{"compound": "Ti₂CoNi", "space_group": "Amm2", "method": "r2SCAN", "distance to the convex hull [meV/atom]": 85, "cohesive energy of the solid [eV/atom]": 5.01, "DOS at EF [per eV per atom]": 0.79, "γ_band [mJ/(mol K²)]": 7.44, "ρ_calc [g cm⁻³]": 6.65}
{"compound": "NaGe₆As₆", "space_group": "C2/m", "method": "r2SCAN", "distance to the convex hull [meV/atom]": 40, "cohesive energy of the solid [eV/atom]": 3.30, "DOS at EF [per eV per atom]": 0.32, "γ_band [mJ/(mol K²)]": 9.9, "ρ_calc [g cm⁻³]": 4.81}
{"compound": "LaRuAl₃", "space_group": "P6₃/mmc", "method": "r2SCAN", "distance to the convex hull [meV/atom]": 76, "cohesive energy of the solid [eV/atom]": 4.77, "DOS at EF [per eV per atom]": 0.22, "γ_band [mJ/(mol K²)]": 2.55, "ρ_calc [g cm⁻³]": 5.23}
{"compound": "Hf3Zr3MnTe2", "space_group": "P-62m", "method": "r2SCAN", "distance to the convex hull [meV/atom]": 99, "cohesive energy of the solid [eV/atom]": 5.30, "DOS at EF [per eV per atom]": 0.55, "γ_band [mJ/(mol K²)]": 11.70, "ρ_calc [g cm⁻³]": 9.77, "formation energy per atom including spin-orbit coupling [eV/atom]": -0.412}
{"compound": "SrGe₂", "space_group": "P6₃mc", "method": "r2SCAN", "distance to the convex hull [meV/atom]": 11, "cohesive energy of the solid [eV/atom]": 3.75, "DOS at EF [per eV per atom]": 0.08, "γ_band [mJ/(mol K²)]": 0.57, "ρ_calc [g cm⁻³]": 4.95}
{"compound": "La₂Ni₄Ga₅", "space_group": "Fmmm", "method": "r2SCAN", "distance to the convex hull [meV/atom]": 55, "cohesive energy of the solid [eV/atom]": 4.24, "DOS at EF [per eV per atom]": 0.43, "γ_band [mJ/(mol K²)]": 11.1, "ρ_calc [g cm⁻³]": 7.58}
{"compound": "Sr₂Au₄Zn₃Si", "space_group": "P4̄m2", "method": "r2SCAN", "distance to the convex hull [meV/atom]": 27, "cohesive energy of the solid [eV/atom]": 3.18, "DOS at EF [per eV per atom]": 0.31, "γ_band [mJ/(mol K²)]": 7.3, "ρ_calc [g cm⁻³]": 9.44, "formation energy per atom including spin-orbit coupling [eV/atom]": -0.557}
{"compound": "SrMg₂Pt₂", "space_group": "I4/mmm", "method": "r2SCAN", "distance to the convex hull [meV/atom]": 0.0, "cohesive energy of the solid [eV/atom]": 4.17, "DOS at EF [per eV per atom]": 0.36, "γ_band [mJ/(mol K²)]": 4.30, "ρ_calc [g cm⁻³]": 8.10, "formation energy per atom including spin-orbit coupling [eV/atom]": -0.813}
{"compound": "HfIrAl", "space_group": "Cmcm", "method": "r2SCAN", "distance to the convex hull [meV/atom]": 15, "cohesive energy of the solid [eV/atom]": 6.69, "DOS at EF [per eV per atom]": 0.42, "γ_band [mJ/(mol K²)]": 2.97, "ρ_calc [g cm⁻³]": 12.95, "formation energy per atom including spin-orbit coupling [eV/atom]": -1.005}
{"compound": "Pt2NiGe", "space_group": "Fmmm", "method": "r2SCAN", "distance to the convex hull [meV/atom]": 16, "cohesive energy of the solid [eV/atom]": 5.29, "DOS at EF [per eV per atom]": 0.25, "γ_band [mJ/(mol K²)]": 2.36, "ρ_calc [g cm⁻³]": 15.6, "formation energy per atom including spin-orbit coupling [eV/atom]": -0.294}
{"compound": "Ba₂LaTe₃", "space_group": "C2/m", "method": "r2SCAN+rVV10", "distance to the convex hull [meV/atom]": 32, "cohesive energy of the solid [eV/atom]": 4.69, "DOS at EF [per eV per atom]": 0.39, "γ_band [mJ/(mol K²)]": 5.58, "ρ_calc [g cm⁻³]": 5.61, "formation energy per atom including spin-orbit coupling [eV/atom]": -1.985}
{"compound": "Cr₃Ir₅", "space_group": "Cmmm", "method": "r2SCAN", "distance to the convex hull [meV/atom]": 0.0, "cohesive energy of the solid [eV/atom]": 6.01, "DOS at EF [per eV per atom]": 0.65, "γ_band [mJ/(mol K²)]": 12.16, "ρ_calc [g cm⁻³]": 16.9, "formation energy per atom including spin-orbit coupling [eV/atom]": -0.253}
{"compound": "ordered TiGe₀.₅Si₀.₅", "space_group": "Amm2", "method": "r2SCAN", "distance to the convex hull [meV/atom]": 34, "cohesive energy of the solid [eV/atom]": 5.17, "DOS at EF [per eV per atom]": 0.31, "γ_band [mJ/(mol K²)]": 1.44, "ρ_calc [g cm⁻³]": 5.32}
{"compound": "CaCu₂Au₄", "space_group": "I4/mmm", "method": "r2SCAN", "distance to the convex hull [meV/atom]": 33, "cohesive energy of the solid [eV/atom]": 3.71, "DOS at EF [per eV per atom]": 0.35, "γ_band [mJ/(mol K²)]": 5.88, "ρ_calc [g cm⁻³]": 12.86, "formation energy per atom including spin-orbit coupling [eV/atom]": -0.351}
{"compound": "Rb₄PaPu₃S₈", "space_group": "R3̄m", "method": "r2SCAN+rVV10", "distance to the convex hull [meV/atom]": 0.0, "cohesive energy of the solid [eV/atom]": 4.78, "DOS at EF [per eV per atom]": 0.65, "γ_band [mJ/(mol K²)]": 24.3, "ρ_calc [g cm⁻³]": 5.70, "formation energy per atom including spin-orbit coupling [eV/atom]": -1.892}
{"compound": "Sc₃Cu₂Ge₄", "space_group": "C2/m", "method": "r2SCAN", "distance to the convex hull [meV/atom]": 39, "cohesive energy of the solid [eV/atom]": 4.57, "DOS at EF [per eV per atom]": 0.28, "γ_band [mJ/(mol K²)]": 5.85, "ρ_calc [g cm⁻³]": 5.99}
{"compound": "Fe₂Co₂NiIrAl₂", "space_group": "P4̄m2", "method": "r2SCAN", "distance to the convex hull [meV/atom]": 79, "cohesive energy of the solid [eV/atom]": 5.18, "DOS at EF [per eV per atom]": 0.37, "γ_band [mJ/(mol K²)]": 7.04, "ρ_calc [g cm⁻³]": 9.08, "formation energy per atom including spin-orbit coupling [eV/atom]": -0.455}
{"compound": "V₂Pd", "space_group": "P4/nmm", "method": "r2SCAN", "distance to the convex hull [meV/atom]": 1, "cohesive energy of the solid [eV/atom]": 4.68, "DOS at EF [per eV per atom]": 0.78, "γ_band [mJ/(mol K²)]": 5.52, "ρ_calc [g cm⁻³]": 8.29}
{"compound": "IrPdSb₄", "space_group": "P2₁/c", "method": "r2SCAN", "distance to the convex hull [meV/atom]": 69, "cohesive energy of the solid [eV/atom]": 3.91, "DOS at EF [per eV per atom]": 0.49, "γ_band [mJ/(mol K²)]": 6.96, "ρ_calc [g cm⁻³]": 9.55, "formation energy per atom including spin-orbit coupling [eV/atom]": -0.338}
{"compound": "La₄PdGa₁₂", "space_group": "Im3̄m", "method": "r2SCAN", "distance to the convex hull [meV/atom]": 94, "cohesive energy of the solid [eV/atom]": 3.80, "DOS at EF [per eV per atom]": 0.26, "γ_band [mJ/(mol K²)]": 10.5, "ρ_calc [g cm⁻³]": 7.06}
{"compound": "Pa9O2N14", "space_group": "P-3", "method": "r2SCAN", "distance to the convex hull [meV/atom]": 19, "cohesive energy of the solid [eV/atom]": 7.35, "DOS at EF [per eV per atom]": 0.46, "γ_band [mJ/(mol K²)]": 27.3, "ρ_calc [g cm⁻³]": 10.69, "formation energy per atom including spin-orbit coupling [eV/atom]": -2.181}
{"compound": "NbV2Si6", "space_group": "C222", "method": "r2SCAN", "distance to the convex hull [meV/atom]": 28, "cohesive energy of the solid [eV/atom]": 5.32, "DOS at EF [per eV per atom]": 0.50, "γ_band [mJ/(mol K²)]": 10.53, "ρ_calc [g cm⁻³]": 5.06}
{"compound": "ScMg2Pt3", "space_group": "P4/mmm", "method": "r2SCAN", "distance to the convex hull [meV/atom]": 7, "cohesive energy of the solid [eV/atom]": 5.14, "DOS at EF [per eV per atom]": 0.29, "γ_band [mJ/(mol K²)]": 4.08, "ρ_calc [g cm⁻³]": 11.55, "formation energy per atom including spin-orbit coupling [eV/atom]": -1.022}
{"compound": "La₂Pt₄InSi₃", "space_group": "P4̄m2", "method": "r2SCAN", "distance to the convex hull [meV/atom]": 53, "cohesive energy of the solid [eV/atom]": 5.79, "DOS at EF [per eV per atom]": 0.48, "γ_band [mJ/(mol K²)]": 11.3, "ρ_calc [g cm⁻³]": 10.8, "formation energy per atom including spin-orbit coupling [eV/atom]": -1.076}
{"compound": "Ti₁₂Ga₃Ge", "space_group": "Pmmm", "method": "r2SCAN", "distance to the convex hull [meV/atom]": 22, "cohesive energy of the solid [eV/atom]": 4.65, "DOS at EF [per eV per atom]": 0.88, "γ_band [mJ/(mol K²)]": 33.4, "ρ_calc [g cm⁻³]": 5.48}
{"compound": "Ag₈AuIn₂", "space_group": "C2/m", "method": "r2SCAN", "distance to the convex hull [meV/atom]": 41, "cohesive energy of the solid [eV/atom]": 2.88, "DOS at EF [per eV per atom]": 0.26, "γ_band [mJ/(mol K²)]": 6.7, "ρ_calc [g cm⁻³]": 10.71, "formation energy per atom including spin-orbit coupling [eV/atom]": -0.044}
{"compound": "Pt₅Sn₂", "space_group": "P4/mmm", "method": "r2SCAN", "distance to the convex hull [meV/atom]": 34, "cohesive energy of the solid [eV/atom]": 5.38, "DOS at EF [per eV per atom]": 0.18, "γ_band [mJ/(mol K²)]": 3.01, "ρ_calc [g cm⁻³]": 16.39, "formation energy per atom including spin-orbit coupling [eV/atom]": -0.341}
{"compound": "Lu₂Ni₁₇", "space_group": "P6₃/mmc", "method": "r2SCAN", "distance to the convex hull [meV/atom]": 11, "cohesive energy of the solid [eV/atom]": 4.80, "DOS at EF [per eV per atom]": 1.01, "γ_band [mJ/(mol K²)]": 45.2, "ρ_calc [g cm⁻³]": 9.80, "experiment": "density = 9.591 g/cm³ (from lattice constants)"}
{"compound": "Y₆Sn₂BiTe₃", "space_group": "C2/m", "method": "r2SCAN+rVV10", "distance to the convex hull [meV/atom]": 3, "cohesive energy of the solid [eV/atom]": 4.92, "DOS at EF [per eV per atom]": 0.20, "γ_band [mJ/(mol K²)]": 5.6, "ρ_calc [g cm⁻³]": 6.30, "formation energy per atom including spin-orbit coupling [eV/atom]": -1.328}
{"compound": "filled skutterudite NdFe₄P₁₂", "method": "r2SCAN", "distance to the convex hull [meV/atom]": 15, "DOS at EF [per eV per atom]": 0.37, "γ_band [mJ/(mol K²)]": 15.0, "ρ_calc [g cm⁻³]": 5.20}
{"compound": "Y₂Zn₄Al₃", "space_group": "Cmce", "method": "r2SCAN", "distance to the convex hull [meV/atom]": 94, "cohesive energy of the solid [eV/atom]": 3.14, "DOS at EF [per eV per atom]": 0.47, "γ_band [mJ/(mol K²)]": 9.90, "ρ_calc [g cm⁻³]": 5.22}
{"compound": "Ce₄AmN₅", "space_group": "I4/mmm", "method": "r2SCAN", "distance to the convex hull [meV/atom]": 2, "cohesive energy of the solid [eV/atom]": 5.83, "DOS at EF [per eV per atom]": 0.82, "γ_band [mJ/(mol K²)]": 19.4, "ρ_calc [g cm⁻³]": 8.93, "formation energy per atom including spin-orbit coupling [eV/atom]": -1.641}